crystal & space group & method & K$_{0}$ [GPa] & expt. \\
\hline
Cr1 Ir1 O8 Sc2 & No. 65 & PBEsol & 204 & - \\
Be1 Te1 & No. 136 & r2SCAN & 54 & Be1 Te1 (F-43m): bulk modulus 66.8 GPa \\
roterbärite (BiCuPdSe$_{3}$) & - & r2SCAN & 47 & - \\
As2 Ca1 Sr2 & No. 72 & r2SCAN+rVV10 & 39 & - \\